Calculated properties

Task: estimate the DFT (r2SCAN) result for Sc3Os2IrGe2B (Amm2).
Answer: volume 14.9 Å³ per atom

Task: estimate the DFT (r2SCAN) result for Ba2AgAu2 (Immm).
Answer: interband ε2 (0.5 eV) 31, interband ε2 (0.75 eV) 24, interband ε2 (1 eV) 22, interband ε2 (1.25 eV) 19, interband ε2 (1.5 eV) 20 and interband ε2 (2 eV) 11

Q: What does r2SCAN+rVV10 give for the (001) surface of La5N4Cl (C2/m)?
A: The surface energy is 0.72 J/m².

Q: What does DFT (r2SCAN) give for CaAlIrO6 (P-31c)?
A: The mean Bader charge (Ca) is 1.67 e, the mean Bader charge (Al) is 2.58 e, the mean Bader charge (Ir) is 2.42 e and the mean Bader charge (O) is -1.11 e.

Task: estimate the DFT (r2SCAN) result for Ba2MgAg6Ga (R-3m).
Answer: mean Bader charge (Ba) 1.29 e, mean Bader charge (Mg) 1.39 e, mean Bader charge (Ag) -0.68 e and mean Bader charge (Ga) 0.09 e

Q: What does r2SCAN with HSE06 band edges give for Fe vacancy in marcasite-type FeP2 (Pnnm) (remark: further charges may be stable)?
A: The emission width at 300 K (electron capture at charge +1) is 0.25 eV.

Q: What does r2SCAN+rVV10 give for BeGa2I4 (Cm)?
A: The energy above hull is 102 meV/atom, the cohesive energy is 2.64 eV/atom, the density is 4.54 g/cm³ and the formation energy with spin-orbit coupling is -0.376 eV/atom.

Task: estimate the r2SCAN+rVV10 result for Ba5H4S2 (R-3m).
Answer: magnetisation 0.075 T and spin polarisation at Fermi level 100 %

Q: What does DFT (r2SCAN) give for A15 Nb3Te?
A: The mean linear thermal expansion (1000 K) is 9.0 ppm/K and the mean linear thermal expansion (1300 K) is 9.1 ppm/K.

Task: estimate the DFT (r2SCAN) result for ordered YMg0.5Zn1.5 (P-3m1).
Answer: elastic constant (C11) 118 GPa, elastic constant (C12) 39.7 GPa, elastic constant (C13) 34.3 GPa, elastic constant (C33) 123 GPa, elastic constant (C44) 33.5 GPa and elastic constant (C14) 10.2 GPa

Q: What does DFT (r2SCAN) give for La2Rh2Ag (P4/mbm)?
A: The interband ε2 (0.5 eV) is 36, the interband ε2 (0.75 eV) is 31, the interband ε2 (1 eV) is 29, the interband ε2 (1.25 eV) is 32, the interband ε2 (1.5 eV) is 32 and the interband ε2 (2 eV) is 24.

Task: estimate the hybrid DFT (HSE06) result for 6H-perovskite Ba3LuIr2O9.
Answer: calculated gap of one spin 1.26 eV

Task: estimate the DFT (r2SCAN) result for Sc3RhPd2Ga3 (P-62m).
Answer: field gradient Vzz (Pd) 16.4 ×10²¹ V/m², field gradient's asymmetry (Pd) 0.00, quadrupole coupling size (Pd) 261 MHz, highest NQR line (Pd) 78.3 MHz, field gradient Vzz (Ga) 5.23 ×10²¹ V/m² and field gradient's asymmetry (Ga) 0.16

Q: What does r2SCAN+U give for NiCoGeO4 (Imma) (at 300 K)?
A: The lattice thermal conductivity within one 100 nm grain (a) is 13 W/(m K), the lattice thermal conductivity within one 100 nm grain (b) is 14 W/(m K) and the lattice thermal conductivity within one 100 nm grain (c) is 13 W/(m K).

Task: estimate the r2SCAN+rVV10 with HSE06 band edges result for C2/m AlWO4(20-1) on Imma MgB7(011).
Answer: valence offset (film less substrate) -0.922 eV and conduction offset (film less substrate) -0.745 eV

Q: What does DFT (r2SCAN) give for Ag5(PO4)F2 (Amm2)?
A: The hole mass (along a) is 0.81 m_e, the hole mass (along c) is 2.5 m_e and the hole mass (along b) is 18 m_e.

Task: estimate the DFT (r2SCAN) result for ordered Rb0.5Na0.5SbO2 (C2).
Answer: formation energy -1.60 eV per atom

Task: estimate the DFT (r2SCAN) result for Zn2GeS4 (I-42m).
Answer: bulk modulus 47 GPa

Q: What does SOGGA11 give for ordered Hg0.75Mg0.25S (Amm2) (remark: without LO-TO splitting)?
A: The highest zone-center phonon frequency is 291 cm⁻¹.

Q: What does r2SCAN+rVV10 give for C17H18N2S2 (P-1)?
A: The electrons per atom (filled shells, S 3p) is 4.0 and the band centre from the valence band top (filled shells, S 3p) is -2.35 eV.

Task: estimate the DFT (r2SCAN) result for Pd13Ga5 (C2/m).
Answer: shear modulus 53.3 GPa, Young's modulus 145 GPa, Poisson ratio 0.36, density 10.9 g/cm³, hydrostatic bulk modulus 168 GPa and universal anisotropy index 0.38

Q: What does DFT (r2SCAN) give for Ti6O (Cmmm)?
A: The plasma frequency is 3.06 eV, the rms Fermi velocity is 2.78 ×10⁵ m/s, the resistivity times mean free path is 15.5 ×10⁻¹⁶ Ω m², the lowest plasma frequency is 1.82 eV, the highest plasma frequency is 3.75 eV and the resistivity times mean free path along best axis is 11.0 ×10⁻¹⁶ Ω m².

Task: estimate the r2SCAN+rVV10 result for ordered NbSe1.5S0.5 (P3m1).
Answer: permittivity at 633 nm (ε1) 10 and permittivity at 633 nm (ε2) 5.7

Q: What does r2SCAN+rVV10 give for PdTe2O5 (C2/c) (at 300 K)?
A: The median free path (heat carriers) is 16 nm, the median speed (heat carriers) is 2.0 km/s and the median lifetime (heat carriers) is 7.8 ps.